Calculated properties

Q: What does r²SCAN+rVV10 give for rhombohedral PbTl₂Sb₂Te₅ [R3m]?
A: The total spin moment is 0.00 μB per formula unit.

Task: estimate the v2-sregTM result for ScTiAu2 [P4/mmm] (remark: another spin order may be lower).
Answer: total spin moment 1.34 μB per formula unit